DFT results

Crystal & Symmetry & Method & Remark & B/G & P-wave velocity VP [km s⁻¹] & vt [km s⁻¹] & Mean sound speed [km s⁻¹] & Characteristic Debye temperature Θ [K] & Minimum lattice contribution to the thermal conductivity [W/(m K)] \\
\hline
CaGe3Ir6Si & #187 & r2SCAN & metallic, and in good metals electrons carry most of the heat & 2.22 & 5.08 & 2.70 & 3.01 & 361 & 0.94 \\